First-principles data

1. HfZrCu (space group Cmcm): r2SCAN meta-GGA quadrupole coupling size (Zr) 3.54 MHz, highest NQR line (Zr) 0.967 MHz, field gradient Vzz (Cu) -3.63 ×10²¹ V/m², field gradient's asymmetry (Cu) 0.00, quadrupole coupling size (Cu) 19.3 MHz, highest NQR line (Cu) 9.66 MHz
2. Sr₂Pd₂Pb (space group #15): r2SCAN meta-GGA quadrupole coupling size (Pd) 170 MHz, highest NQR line (Pd) 49.5 MHz, field gradient Vzz (Pb) 7.30 ×10²¹ V/m², field gradient's asymmetry (Pb) 0.61